DFT results

Compound  Space group  Case  Functional  Change in net spin moment caused by a single vacancy [μ_B]
B9C3N8  #6  v(N) (q = 0) defect  r2SCAN  0.00
Ag2Ga2TeSe3  #5  v(Ag) (q = 0) defect  r2SCAN  0.00